Calculated properties

BaSe2S (No. 113) by r2SCAN meta-GGA -> electron effective mass m* 0.50 m0